Computed values

[PBEsol+DMFT] L10 CrPt (space group No. 123): max. long-lived d moment (PM state) = 3.553 μB, maximum short-time (τ = 0) d-shell moment = 3.789 μB
[DFT (r2SCAN)] Cs-Pd-Pb compound Cs3PdPb4 (space group No. 59): N(E_F) with SOC = 0.40 per eV per atom
[DFT (r2SCAN)] BaAl2P2 (space group P21/c): Ba a-axis RMS displacement at 298 K = 0.106 Å, rms displacement u_rms of Ba along [010] at T = 298 K = 0.110 Å, u_rms of Ba along c at 298 K = 0.104 Å, Al a-axis RMS displacement at 298 K = 0.096 Å, rms displacement u_rms of Al along [010] at T = 298 K = 0.089 Å, u_rms of Al along c at 298 K = 0.092 Å
[r2SCAN+rVV10 with HSE06 band edges] nickel bromide (0001)/Cu2CdGeTe4 (001) heterostructure: ΔE_v (NiBr2 relative to Cu2CdGeTe4) = -2.09 eV, ΔE_c (NiBr2 relative to Cu2CdGeTe4) = 0.664 eV
[hybrid DFT (HSE06)] K4FeNp3O12 (space group Im-3m): calculated band-gap energy = 1.82 eV
[r2SCAN+rVV10] Tl3PaI2Cl6 (space group No. 12): formation energy = -1.49 eV per atom
[DFT (r2SCAN)] zirconium nitride (Zr4N) (space group No. 64): formation energy = -0.83 eV per atom
[DFT (r2SCAN)] Nb3C2 (space group Fddd): elastic modulus c11 = 372 GPa, elastic modulus c12 = 185 GPa, elastic modulus c13 = 148 GPa, elastic modulus c22 = 403 GPa, elastic modulus c23 = 130 GPa, elastic modulus c33 = 423 GPa